Compound  Space group  System  Theory  Remark  Result
hexagonal CoTe (cobalt telluride)  #194  -  r2SCAN meta-GGA  -  net magnetic moment μ 0.00 μ_B/atom
ZrPtAg2  Cmcm  on the lattice of ZrPtPd2  HSE06 hybrid DFT  -  near-Fermi-level density of states (DOS, window half-width ≈ 0.2 eV) 0.485 states/eV per atom
trigonal Co-Au-In compound CoAuIn₃  #156  P = 9 GPa  v2-sregTM  -  calculated energy gap 0.00 eV
orthorhombic Ca-La-In-Sn compound CaLaInSn  #38  -  r2SCAN+SOC  -  near-Fermi-level density of states (DOS, window half-width ≈ 0.2 eV) 0.538 states/eV per atom; mean Fermi speed 3.257 10⁵ m/s
monoclinic Sc₃Se₄ (scandium selenide)  #12  -  r2SCAN meta-GGA  -  interband ε_2 at 3 eV 8.0; interband ε_2 at 5 eV 8.3
orthorhombic La-Ni-Sn compound LaNi₂Sn  #51  -  r2SCAN meta-GGA  -  calculated E_g^SOC 0.00 eV
triclinic BrCdI₅InTl  #1  -  optB88-vdW  -  average volume per atom 40.3 Å^3/atom
tetragonal Sc-Au-In compound Sc₃AuIn₂  #123  -  r2SCAN meta-GGA  -  elastic stiffness constant C11 116 GPa; elastic stiffness constant C12 58.3 GPa; elastic stiffness constant C13 69.6 GPa; elastic stiffness constant C33 105 GPa; elastic stiffness constant C44 57.7 GPa; elastic stiffness constant C66 53.7 GPa
Zr2InC  Cm  -  optPBE-vdW  -  average volume per atom 18.6 Å^3/atom
Fe2CoSn  F-43m  -  r2SCAN meta-GGA  -  N(E_F) 0.91 per eV per atom
C12H12N2O16Yb2  P-1  -  r2SCAN+rVV10  -  ratio of bulk to shear moduli (K/G) 2.14; compressional wave velocity 4.36 km/s; transverse wave speed c_T 2.34 km/s; average speed of sound 2.61 km/s; θ_Debye 366 K; minimum lattice thermal conductivity 1.1 W/(m·K)
tetragonal ErIr₂Si₂ (erbium iridium silicide)  #139  -  r2SCAN meta-GGA  -  shear elastic modulus 114 GPa; modulus of elasticity 287 GPa; lateral contraction ratio ν 0.25; density 12.5 g/cc; bulk modulus under hydrostatic loading 194 GPa; universal anisotropy 0.16
orthorhombic V₅Sb (vanadium antimonide)  #65  -  r2SCAN meta-GGA  -  unscreened Drude plasma energy 3.12 eV; minimum unscreened plasma energy over polarizations 2.99 eV; lowest bulk plasmon energy 19.86 eV; absorptance averaged over the solar spectrum in the opaque limit 42 %; T_lum (film thickness 10 nm) 19 %; bandwidth of hyperbolic dispersion 0.00 eV
CsH6I3  P-1  -  r2SCAN+rVV10  -  E_above_hull 42 meV per atom; cohesion energy 2.26 eV per atom; density 3.24 g/cc; heat of formation with spin-orbit effects included -0.335 eV per atom
hexagonal Mg₂Cu₃Ge (magnesium copper germanide)  #194  -  r2SCAN meta-GGA  -  reflectance at a wavelength of 450 nm 63 %; reflectance at a wavelength of 550 nm 66 %; reflectance at a wavelength of 633 nm 60 %; reflectance at a wavelength of 650 nm 61 %
tetragonal FrMnAs (francium manganese arsenide)  #129  -  DFT (PBEsol)  without LO-TO splitting  highest phonon wavenumber at q = 0 (without LO–TO splitting) 240 cm^-1
P6₃/m Si₃N₄(112̄0) deposited on P3₁21 BaZnO₂(101̄0)  -  -  r2SCAN+rVV10  -  W_sep 2.55 J/m²; shortest interfacial contact distance 1.58 Å; interfacial dipole energy 5.82 eV
tetragonal Ta-Mo-Mn compound Ta₄Mo₃Mn  #123  -  r2SCAN meta-GGA  -  closest Ta–Mn contact distance 2.70 Å; closest Ta–Mo contact distance 2.76 Å
orthorhombic Hf-Ti-Mn compound HfTiMn  #74  -  r2SCAN meta-GGA  -  absorption cross section per unit volume of a small sphere in water from 400 to 700 nm 15 μm²/μm³; absorption cross section per unit volume of a small sphere in water from 700 to 1350 nm 5.2 μm²/μm³
tetragonal Sc-Pt-Ag compound Sc₂PtAg  #123  -  r2SCAN meta-GGA  -  calculated E_g^SOC 0.00 eV
cubic Mg-Y-Ag compound MgYAg₂  #225  -  PET-OMAD-S (machine-learned potential)  -  average volume per atom 20.4 Å^3/atom
TaNb2Te4Se2  P3m1  -  HSE06 hybrid DFT  -  largest magnitude of the magnetisation integrated over one Nb-centred atomic sphere 0.66 Bohr magnetons; largest magnitude of the magnetisation integrated over one Ta-centred atomic sphere 0.44 Bohr magnetons
ZrNbSe4  C2/m  -  r2SCAN+rVV10  -  closest Nb–Se contact distance 2.61 Å; closest Zr–Se contact distance 2.67 Å
monoclinic C₁₀H₁₈CoN₂O₈  #14  -  r2SCAN+rVV10  -  closest H–O contact distance 0.99 Å; closest H–C contact distance 1.09 Å; closest C–O contact distance 1.25 Å; closest N–C contact distance 1.33 Å; closest Co–O contact distance 2.06 Å
tetragonal Ni-Pt-Sn compound NiPt₉Sn₂  #123  -  r2SCAN meta-GGA  -  abs(m_spin) on Ni (SOC) 1.31 Bohr magnetons; total spin moment (SOC included) 2.23 μB per formula unit
trigonal INaNiO₆  #149  -  r2SCAN+U+rVV10  -  shear elastic modulus 44 GPa; modulus of elasticity 111 GPa
rhombohedral CaSc₇O₄ (calcium scandium oxide)  #160  -  r2SCAN meta-GGA  -  net magnetic moment μ 0.07 μ_B/atom
Ba2DyNpO6  C2/m  -  r2SCAN meta-GGA  4f levels left out  E_above_hull 0.0 meV per atom; density 7.82 g/cc; net magnetisation without the 4f contribution 0.00 μB per formula unit
Al2PAs  R-3m  +0.8% biaxial strain in the (0001) plane  revTPSS  -  near-Fermi-level density of states (DOS, window half-width ≈ 0.2 eV) 0.315 states/eV per atom; ΔE vs. the undeformed cell 0.991 meV per atom; average in-plane stress (tensile positive) 1.128 GPa
ZnSb2O3Br2  P-1  -  HSE06 hybrid DFT  -  calculated minimum direct energy gap 3.81 eV; calculated E_g^SOC 3.64 eV; calculated direct band gap with SOC 3.74 eV
hexagonal Ho₂NiAs₂ (holmium nickel arsenide)  #194  -  r2SCAN meta-GGA  -  plasma energy ħω_p 2.1 eV; root-mean-square Fermi velocity 0.41 ×10⁶ m/s; logarithmic average phonon frequency ω_log 11 meV; coupling-weighted RMS phonon energy 15 meV; product λ⟨ω²⟩ of electron-phonon coupling strength and mean-square phonon energy 54 meV²; phonon energy at 50% of the integrated e-ph coupling strength λ 11 meV
tetragonal ordered Hg₀.₅Cd₀.₅Te  #115  Fe dopant on a Cd site  r2SCAN+rVV10 with HSE06 band edges  -  no. of unpaired e⁻ (charge +1) 5; no. of unpaired e⁻ (charge 0) 4